First-principles data

P-3m1 La2O3(0001) on Pm-3m NiAl(111) was studied in r²SCAN+rVV10 (remark: carriers leaked into the film; an idealized interface; this method failed its lab check), where its high-frequency (clamped-ion) inverse interface capacitance equals -2.1 m²/F and its extra SiO₂-equivalent thickness with electronic screening only equals -0.7 Å.